DFT results

Cl7ThTl3 (space group Cm) by HSE06 → theoretical minimum direct band gap 4.90 eV, theoretical SOC-corrected band gap 4.46 eV, theoretical smallest same-k valence-to-conduction gap with SOC 4.59 eV
α-CoI2 (space group P-3m1) by r²SCAN+U+rVV10 → energy above the ground-state hull 0.0 meV per atom, ρ 5.53 g/cc, ΔHf (incl. SOC) -0.260 eV per atom [lab value: density = 5.68 g/cm³ (α), formation enthalpy = -88.7 kJ/mol (298 K)]
CrPd6Pt2 (space group P-1) by r²SCAN → C44 68.1 GPa, C55 56.9 GPa, C66 68.3 GPa, C14 8.5 GPa, C15 16.7 GPa, C16 -5.3 GPa
CoTiO3 (space group R-3) by GW (G₀W₀@r²SCAN) → theoretical band gap 2.47 eV [lab value: band gap = 2.28 eV]
Pt2Bi3Sb (space group P21) by HSE06 → theoretical band gap 0.00 eV
S3Sc3Se (space group I4_132), S_Se + Se_S antisite pair, charge: 0 by r²SCAN → energy cost of swapping two nearby atoms -0.05 eV
Ba3MgO9Ru2 (space group P-3m1) by r²SCAN → electron effective mass in the ab plane 2.0 mₑ, me* along c 4.4 mₑ
CrF6Rb3 (space group Fm-3m) by r²SCAN+U → C11 94.2 GPa, C12 12.7 GPa, C44 0.8 GPa
C2FeO6Sr (space group P-1) by r²SCAN+U → C45 0.6 GPa, C46 -9.7 GPa, C56 -20.1 GPa
Mg3MoN4 (space group C2/m) by r²SCAN → ρ 3.89 g/cc, energy relative to the most stable decomposition products 238 meV per atom, cohesive energy of the solid 4.50 eV per atom
Y6MgAl5 (space group Cmmm) by r²SCAN → N(EF) 0.36 per eV per atom
α-Al4C4Si by r²SCAN shifted to the HSE06 gap → n(E ⊥ c) at 589 nm 2.64, nc(589 nm) 2.84